DFT results

With DD-r²SCANH with spin-orbit coupling, we obtain for Na2Zn3As2Te (P63mc) a DD-r2SCANH minimum direct gap minus fundamental gap of 0.00 eV.

Calculations on a nanosheet of monoclinic Sn₂ZnO₃ (P2₁/m, monoclinic) (1 layer) with PBE+D3 yield a cleaving energy of 0.31 J m⁻².